Q: What does r2SCAN meta-GGA give for monoclinic Na₃HoSc₂Se₆ in #12 (remark: 4f levels left out)?
A: The E above hull is 5 meV per atom and the density is 4.65 g/cm³.

Q: What does r2SCAN meta-GGA give for tetragonal CuHg₂GaS₄ in #82?
A: The Pugh's ratio B/G is 2.92, the P-wave velocity V_P is 4.04 km/s, the shear wave velocity is 1.96 km/s, the mean sound speed is 2.20 km/s, the T_Debye is 234 K and the glass limit of κ_lat is 0.56 W/m-K.

Q: What does GGA-PBEsol give for Hf5TiS6 in P-62m?
A: The volume is 16.3 A^3/atom.

Task: estimate the r2SCAN meta-GGA result for a (021)-oriented surface of monoclinic ordered Sn₀.₁Si₀.₉ in #9 (remark: may be polar).
Answer: specific surface energy 1.43 J m-2

Task: estimate the GGA-PBEsol result for monoclinic LaAl₂In₃Te₆ in #8.
Answer: S-wave velocity of the polycrystalline material 1.594 km/s and Debye temperature Θ_D from the average sound velocity 171.4 K

Task: estimate the r²SCAN+rVV10 result for P42/n Hf3Ge(100) on I41/a CaMoO4(001).
Answer: d_min (film–substrate) 2.01 Å and interface dipole -0.41 eV

Task: estimate the r2SCAN meta-GGA result for tetragonal Ni₁₂GaSi₃ in #123.
Answer: volume 10.6 A^3/atom

Q: What does r2SCAN meta-GGA give for rhombohedral Ca₂IrCu₃ in #166?
A: The iridium 5d occupation number per atom is 8.6, the occupied Ir 5d band center relative to the Fermi level is -2.29 eV, the copper 3d occupation number per atom is 9.8 and the occupied Cu 3d band center relative to the Fermi level is -3.12 eV.

Task: estimate the Boltzmann equation in r²SCAN+rVV10 result for rhombohedral Gd₂SeI₂ in #166 (remark: without scattering by electrons or spins; metallic, and in good metals electrons carry most of the heat; the lattice part leaves out scattering by electrons, so may be too high).
Answer: ratio of maximum to minimum directional lattice thermal conductivity at 300 K from the Boltzmann transport equation with the r2SCAN functional 4.85, worst-direction phonon thermal conductivity k_ph at 300 K (Boltzmann transport, r2SCAN) 1.03 W/m-K and direction-averaged lattice thermal conductivity κ_L at 300 K from dispersion-corrected r2SCAN 3.69 W/m-K

Q: What does r²SCAN+U+rVV10 give for monoclinic CuMn₃I₈ in #12?
A: The μ_Cu is -0.35 μB.

Q: What does r2SCAN meta-GGA give for hexagonal Zr₂N₂Se in #194?
A: The highest polar LO phonon frequency is 658 cm⁻¹.

Task: estimate the RPBE result for a (001)-oriented surface of orthorhombic Sr₂NiSi in #38.
Answer: E_ads of CO (RPBE) -1.80 eV

Q: What does r2SCAN meta-GGA give for orthorhombic LaSn₂ in #65?
A: The electron-phonon resistivity at 300 K is 38.0 μΩ·cm.

Q: What does r2SCAN meta-GGA give for hexagonal Hf₂CP in #194?
A: The unscreened free-electron (Drude) plasma energy is 4.53 eV, the lowest principal unscreened plasma frequency is 2.16 eV, the lowest plasmon energy is 20.46 eV, the absorptance averaged over the solar spectrum in the opaque limit is 52 %, the visible light transmission (VLT) through a 10 nm film is 32 % and the spectral extent of optical hyperbolicity is 0.60 eV.

Task: estimate the r²SCAN+rVV10 result for NaScPo2 in R-3m.
Answer: electron band mass 0.68 m0

Q: What does r²SCAN with HSE06 band edges give for antisite Ge on the Zr sublattice (GeZr) in monoclinic ZrGe₂O₆ in #15?
A: The (0/+) donor level above the valence band is 1.12 eV, the (0/+) donor level below the conduction band is 4.93 eV, the (2−/0) transition level above the valence band is 4.91 eV and the (2−/0) transition level below the conduction band is 1.14 eV.

Task: estimate the r2SCAN meta-GGA result for tetragonal Ca₅Zn₄In in #123.
Answer: elastic shear modulus 24.8 GPa, Young modulus 60.9 GPa, Poisson's ratio (μ) 0.23, density 3.81 g/cm³, bulk modulus (K) 37.0 GPa and universal elastic anisotropy (A_U) 1.1

Q: What does r2SCAN meta-GGA give for Mg4Ir in I4/m?
A: The nearest-neighbour Mg–Mg distance is 2.81 Å and the Mg–Ir nearest-neighbor distance is 2.86 Å.

Q: What does MACE-MPA-0+D3(BJ) (machine-learned potential) give for Y2SeO5 in Aem2?
A: The volume is 14.5 A^3/atom.

Task: estimate the r²SCAN+D3(BJ) result for Al at the Sn position (AlSn) in trigonal TiSnTaSe₆ in #156 (1/4 substitution).
Answer: unit cell dimension a 3.595 Å, lattice constant c 18.47 Å, average bond length at the dopant site (6 nearest neighbors) 2.543 Å and relative variation of the volume per atom -1.809 %

Task: estimate the r2SCAN meta-GGA result for orthorhombic Sr₂AgSn₃ in #69.
Answer: orbital-resolved DOS at E_F for Sr 4d (eV⁻¹ per Sr atom) 0.29, orbital-resolved DOS at E_F for Ag 4d (eV⁻¹ per Ag atom) 0.022, orbital-resolved DOS at E_F for Sn 5s (eV⁻¹ per Sn atom) 0.017 and orbital-resolved DOS at E_F for Sn 5p (eV⁻¹ per Sn atom) 0.23

Task: estimate the r2SCAN meta-GGA result for Hf2Pd3CuAl2 in P3m1.
Answer: L* (CIELAB colour) 69, a* coordinate in CIELAB color space -3, CIELAB b* -5 and CIELAB chroma 5

Task: estimate the r2SCAN meta-GGA result for a F–O defect pair (FN–ON) in wurtzite GaN in #186.
Answer: minimum energy found with respect to the nearest pair for charge +3 and defect–defect distance 4.5 Å -0.30 eV

Q: What does r2SCAN meta-GGA give for triclinic Mg₂HfTiN₄ in #1 (remark: doubtful: the cells may differ in a second way, such as a distortion that only some of them made, so their differences needn't come from the stated change)?
A: The electron band mass is 0.48 m0.

Q: What does HSE06 hybrid DFT give for a vacancy–H defect pair (V_{O}–Hᵢ) in α-quartz GeO₂ (remark: v_O–H_i(+3) may not be converged; shallow levels aren't counted)?
A: The upper limit of the stable charge-state range is 3 e.

Task: estimate the r²SCAN+U result for a (100)-oriented surface of double perovskite Ba₂NiMoO₆ in #225 (a half-occupied layer of Ba termination above O).
Answer: outward relaxation of surface Ba atoms relative to the slab center -0.24 Å

Task: estimate the r²SCAN+U shifted to the HSE06 gap result for Cs2Li2CoO4 in P-1.
Answer: threshold energy for direct absorption of 1 per micrometer 3.29 eV, calculated absorption threshold measured from the band-gap energy 0.04 eV, threshold energy for direct absorption of 10 per micrometer 3.57 eV, direct-transition absorption coefficient α(589 nm) 0.00 per μm and theoretical maximum power conversion efficiency of a 0.5 μm thick solar cell from direct absorption 2.2 %

Task: estimate the r²SCAN+U result for Co4Nb2O9 in P-3c1.
Answer: m_h* (ab plane) 18 m0 and m_h* along c 42 m0

Task: estimate the MACE-MPA-0 (machine-learned potential) result for GeSe2 in Pa-3 (remark: without LO-TO splitting).
Answer: ω_max(Γ) 227 cm⁻¹

Q: What does r2SCAN meta-GGA give for tetragonal RbRhF₄ in #140?
A: The density-of-states mass of conduction electrons is 6.4 m0, the N_C (300 K) is 4e+20 cm⁻³, the energy of the next conduction band above the lowest one is 0.81 eV, the valence-band hole effective mass is 4.6 m0, the hole DOS effective mass is 19 m0 and the N_v at 300 K is 2e+21 cm⁻³.

Q: What does r²SCAN with HSE06 band edges give for H at the O position (HO) in bixbyite Y₂O₃ (in the growth environment that most promotes this defect)?
A: The formation energy in the +1 charge state with the Fermi level at the valence band maximum is -3.98 eV, the formation energy in the -1 charge state with the Fermi level at the valence band maximum is 5.81 eV, the formation energy in the -2 charge state with the Fermi level at the valence band maximum is 11.54 eV and the formation energy in the -3 charge state with the Fermi level at the valence band maximum is 17.61 eV.

Task: estimate the AM05 result for monoclinic LaNiAl in #12.
Answer: electronic density of states near the Fermi level (within about 0.2 eV) 0.517 states/eV per atom